Simulation summary

We ran r2SCAN+rVV10 on glassy Si0.53Al0.47O1.586N0.119 (remark: a learned potential made the glass; this method failed its lab check; its conductivities tend to be low) and found that its κ_AF(600 K) is 1.32 W/(m·K). We ran r2SCAN on Ga2Pt2LaCa in P-3m1 and found that its unscreened Drude plasma energy is 4.87 eV, its lowest principal unscreened plasma frequency is 3.54 eV, its first (lowest) plasmon energy is 12.65 eV, its quasi-static Q_LSPR (−ε_1/ε_2) at 633 nm is 0.66, its solar absorptivity of the opaque material is 38 % and its daylight transmittance of a 10 nm film is 46 %. We ran r2SCAN on SnGaAg6 in P4/mmm and found that its unscreened Drude plasma energy is 7.85 eV, its lowest principal unscreened plasma frequency is 7.72 eV, its quasi-static Q_LSPR (−ε_1/ε_2) at 633 nm is 3.5, its solar absorptivity of the opaque material is 18 %, its daylight transmittance of a 10 nm film is 46 % and its bandwidth of hyperbolic dispersion is 0.00 eV. We ran r2SCAN on Al4CaSi2O11 in Cc and found that its CBM effective mass is 0.45 mₑ.